r²SCAN + spin-orbit coupling run on RuBi4I2 [I4/m] (remark: The undoped crystal's own electrons and holes change the coefficient by 10 μV/K or more up to 10¹⁹ per cm³ at 600 K and up to 10²⁰ at 900 K, and the second set's often at heavier doping and lower temperature too. Those values, of which some even have their sign reversed, hang on the gap, and on giving electrons and holes the same relaxation time. r2SCAN usually makes a gap too narrow. HSE06 gives these bands a gap of 0.83 eV) finished: σ_a/τ (undoped, 600 K) = 0.033 ×10¹⁸ per Ω m s, σ_a/τ (undoped, 900 K) = 0.38 ×10¹⁸ per Ω m s, c-axis electrical conductivity per relaxation time σ/τ of the undoped material at 600 K = 0.039 ×10¹⁸ per Ω m s, c-axis electrical conductivity per relaxation time σ/τ of the undoped material at 900 K = 0.42 ×10¹⁸ per Ω m s